2H-lead iodide [P-3m1, No. 164]
functional: r²SCAN+rVV10
nearest neighbours (Pb–I): 3.24 Å

WAl4 [Cm, No. 8], at a temperature of 300 K
functional: r²SCAN
median speed (heat carriers along the worst direction): 2.5 km/s
median lifetime (heat carriers along the worst direction): 14 ps

amorphous As25Se70S5
functional: r²SCAN+rVV10
remark: a learned potential made the glass
harmonic heat capacity (100 K): 0.231 J/(g K)
harmonic heat capacity (150 K): 0.273 J/(g K)
harmonic heat capacity (200 K): 0.295 J/(g K)
harmonic heat capacity (250 K): 0.306 J/(g K)
harmonic heat capacity (300 K): 0.313 J/(g K)
harmonic heat capacity (400 K): 0.320 J/(g K)

cubic BaF2 (111)/cubic PrN (100)
functional: r²SCAN+rVV10 with HSE06 band edges
remark: 4f levels left out
valence offset (film less substrate): -6.03 eV
conduction offset (film less substrate): 2.39 eV

Zr2Nb4Fe7 [R-3m, No. 166], u: 6.2, double counting: fixed, bands: pbesol, kelvin: 600
functional: PBEsol+DMFT at 600 K with U = 6.2 eV and a fixed double counting
magnetic ions' share of the states at the poorer edge of the gap by DMFT, taken as 0 if there is no gap or a wide band sets it: 0.00 %

vanadium oxydifluoride [P1, No. 1]
functional: r²SCAN+U
elastic constant (C45): -0.7 GPa
elastic constant (C46): 1.0 GPa
elastic constant (C56): -28.1 GPa

NbMo2Ge6 [C222, No. 21]
functional: r²SCAN
interband ε2 (3 eV): 24
interband ε2 (5 eV): 19

AgAl2Te4 [P-42m]
functional: r²SCAN+rVV10
remark: metallic, and in good metals electrons carry most of the heat
bulk over shear modulus: 2.89
longitudinal sound speed: 3.16 km/s
transverse sound speed: 1.53 km/s
mean sound speed: 1.72 km/s
Debye temperature: 163 K
minimum lattice thermal conductivity: 0.35 W/(m K)

K4ZrTe4 [P42/nmc, No. 137]
functional: r²SCAN+rVV10
computed least direct gap: 2.45 eV
computed band gap with spin-orbit coupling: 2.38 eV

VMoRh2 [P4/mmm, No. 123]
functional: r²SCAN
states at the Fermi level: 0.84 per eV per atom

ScHf2B6 [P6/mmm]
functional: r²SCAN
volume: 10 Å³/atom

Co3Ni [Cmmm, No. 65]
functional: r²SCAN
reflectance (450 nm): 60 %
reflectance (550 nm): 60 %
reflectance (633 nm): 65 %
reflectance (650 nm): 66 %

Ga2Ti2O7 [P21/c, No. 14], (0 1 0) surface, d_slab = 4.9 Å
functional: HSE
surface energy: 0.7 J/m2

BaY2Si2O7F2 [P-1], P on Si's site, site 2i at 0.37 0.75 0.57
functional: DD-RSH-CAM
transition level above valence band (+1/-1): 7.18 eV
transition level below conduction band (+1/-1): 1.86 eV
transition level above valence band (-1/-3): 7.47 eV
transition level below conduction band (-1/-3): 1.57 eV

copper(I) dicyanamide [Cmcm, No. 63], +2% uniaxial strain parallel to [001]
functional: HSE06+D3
electron effective mass: 0.43 m_e

C12H22N10O8 [P-1, No. 2]
functional: r²SCAN+rVV10
distance to the next valence band: 0.00 eV

interstitial Cl at the Er3Si5(11-21)/Si(001) interface, sheet concentration of 0.42×10¹⁴ atoms/cm²
functional: r²SCAN
remark: another sort of site lies lower; a nearly equal site gives another shift; an idealized interface; this method failed its lab check
segregation energy (from the interior of Si): -3.63 eV
segregation energy (from the interior of Er3Si5): -2.08 eV
shift of the electron barrier (doped less clean): -0.09 eV

4H-silicon carbide, Mg_Si–Mg_Si
functional: HSE
remark: Mg_Si–Mg_Si can rearrange into a lower defect
net spin moment (charge -3): 1 μB

film of tetragonal BaO2 (110) on monoclinic ScAl3N4 (010) [wurtzite (11-20)]
functional: r²SCAN+rVV10
work of separation: 1.10 J/m²
shortest distance across: 1.84 Å
interface dipole: -2.20 eV

La6Al2O [Fm-3m, No. 225]
functional: GGA-PBEsol
lowest optical phonon at the zone centre (negative if imaginary): 17.91 cm⁻¹

Li2SO4·H2O [P21, No. 4]
functional: r²SCAN+D3
electronic permittivity: 2.23

CsTl2MoCl8 [P2/m, No. 10]
functional: r²SCAN+U+rVV10
mean Bader basin volume (Cs): 36.0 Å³
mean Bader basin volume (Tl): 25.6 Å³
mean Bader basin volume (Mo): 13.3 Å³
mean Bader basin volume (Cl): 29.8 Å³

Zr4GaC2As [P-6m2, No. 187]
functional: r²SCAN
resistivity times mean free path along worst axis: 56.5 ×10⁻¹⁶ Ω m²

CaLaPd2Sb2 [P-3m1], on the lattice of BaLaPd2Sb2
functional: HSE
computed band gap: 0.0 eV